Crystal  Symmetry  Theory  Result
MgPd2As (magnesium palladium arsenide)  No. 62  r²SCAN  energy above hull 15 meV/atom; cohesive energy 3.77 eV/atom; states at Fermi level 0.27 per eV per atom; unenhanced Sommerfeld coefficient 2.52 mJ/(mol K²); density 7.78 g/cm³
MnTi4S8 (manganese titanium sulfide)  No. 164  r2SCAN+rVV10  energy above hull 73 meV/atom; cohesive energy 5.13 eV/atom; states at Fermi level 0.26 per eV per atom; unenhanced Sommerfeld coefficient 8.1 mJ/(mol K²); density 3.51 g/cm³
La2MgNi4As3 (lanthanum magnesium nickel arsenide)  No. 115  r²SCAN  energy above hull 91 meV/atom; cohesive energy 4.49 eV/atom; states at Fermi level 0.61 per eV per atom; unenhanced Sommerfeld coefficient 14.3 mJ/(mol K²); density 7.35 g/cm³
intermetallic Y2Ni4RhGa3  No. 115  r²SCAN  energy above hull 87 meV/atom; cohesive energy 4.64 eV/atom; states at Fermi level 0.63 per eV per atom; unenhanced Sommerfeld coefficient 15.0 mJ/(mol K²); density 7.65 g/cm³
L12 AgCu3  -  r²SCAN  energy above hull 101 meV/atom; cohesive energy 3.54 eV/atom; states at Fermi level 0.29 per eV per atom; unenhanced Sommerfeld coefficient 2.72 mJ/(mol K²); density 9.58 g/cm³
Ca8PdPt2  Cm  r²SCAN  energy above hull 78 meV/atom; cohesive energy 3.47 eV/atom; states at Fermi level 0.43 per eV per atom; unenhanced Sommerfeld coefficient 11.1 mJ/(mol K²); density 4.09 g/cm³; formation energy with spin-orbit coupling -0.528 eV/atom
RbNaInI6 (rubidium sodium indium iodide)  No. 1  r2SCAN+rVV10  energy above hull 38 meV/atom; cohesive energy 2.45 eV/atom; states at Fermi level 0.06 per eV per atom; unenhanced Sommerfeld coefficient 1.17 mJ/(mol K²); density 4.54 g/cm³; formation energy with spin-orbit coupling -0.958 eV/atom
Ba3AcIr2O9  P63/mmc  r²SCAN  energy above hull 0.0 meV/atom; cohesive energy 5.56 eV/atom; states at Fermi level 0.34 per eV per atom; unenhanced Sommerfeld coefficient 11.9 mJ/(mol K²); density 8.09 g/cm³; formation energy with spin-orbit coupling -2.283 eV/atom
Cs3Ce3SnS8 (cesium cerium tin sulfide)  No. 166  r2SCAN+rVV10  energy above hull 58 meV/atom; cohesive energy 4.68 eV/atom; states at Fermi level 0.81 per eV per atom; unenhanced Sommerfeld coefficient 28.8 mJ/(mol K²); density 4.13 g/cm³; formation energy with spin-orbit coupling -1.780 eV/atom
VCrC (vanadium chromium carbide)  No. 14  r²SCAN  energy above hull 121 meV/atom; cohesive energy 5.54 eV/atom; states at Fermi level 0.42 per eV per atom; unenhanced Sommerfeld coefficient 3.00 mJ/(mol K²); density 6.09 g/cm³
BaScSe2 (barium scandium selenide)  No. 166  r2SCAN+rVV10  energy above hull 83 meV/atom; cohesive energy 5.01 eV/atom; states at Fermi level 0.50 per eV per atom; unenhanced Sommerfeld coefficient 4.68 mJ/(mol K²); density 5.35 g/cm³
NH4AuI3  No. 2  r2SCAN+rVV10  energy above hull 8 meV/atom; cohesive energy 2.82 eV/atom; states at Fermi level 0.07 per eV per atom; unenhanced Sommerfeld coefficient 1.53 mJ/(mol K²); density 5.15 g/cm³; formation energy with spin-orbit coupling -0.329 eV/atom